compound, symmetry, system, theory, remark, result
CoCuO5RaY, P4/nmm, -, r2SCAN+U, -, average volume of radium atoms by Bader partitioning 24.2 Å^3; average volume of yttrium atoms by Bader partitioning 12.0 Å^3; average volume of copper atoms by Bader partitioning 10.3 Å^3; average volume of cobalt atoms by Bader partitioning 8.5 Å^3; average volume of oxygen atoms by Bader partitioning 12.5 Å^3
CGaLa2Y, P4/mmm, -, r2SCAN, -, ε_2 at 3 eV excluding the intraband (Drude) term 11; ε_2 at 5 eV excluding the intraband (Drude) term 6.7
CuLa2O4, Cmce, -, r2SCAN, -, DOS effective mass m_d* of the conduction band 3.8 m_0; electron effective density of states (Nc) at 300 K 1.9e+20 cm⁻³; energy of the next same-spin conduction band above the lowest conduction band 2.55 eV; hole mass 1.0 m_0; m_h* (DOS) 3.1 m_0; VB effective density of states at 300 K 1.4e+20 cm⁻³
TlCd(NO2)3, R3, -, r2SCAN, -, rate of change of the band gap with pressure -50.5 meV/GPa; theoretical bandgap volume deformation potential α_V 1.86 eV; theoretical logarithmic volume derivative of the minimum direct bandgap 1.92 eV; bulk modulus of elasticity 36.7 GPa
Bi2FeHf2Pd, I-42d, -, r2SCAN, -, V_zz at the Hf nucleus -7.18 ×10²¹ V/m²; electric field gradient asymmetry η at the hafnium nucleus 0.87; absolute value of eQV_zz/h at the hafnium nucleus 585 MHz; highest Hf NQR frequency 115 MHz; V_zz at the Fe nucleus 0.39 ×10²¹ V/m²; electric field gradient asymmetry η at the iron nucleus 0.00
MoSi2N4 monolayer on a Mg(10-10) electrode, -, -, r2SCAN+rVV10 with HSE06 band edges, "this method failed a lab check: a barrier's change between two contacts, against spectra", E_c − E_F at the interface 0.058 eV; E_F − E_v at the interface 2.319 eV
Ca5Pt2Sn, I4/mcm, -, r2SCAN, -, D(E_F) 0.51 per eV per atom
IrNi, R-3m, "(10-10) surface, 3.8-Å-thick slab", MACE-MPA-0 (machine-learned potential), -, surface energy 2.3 J m⁻²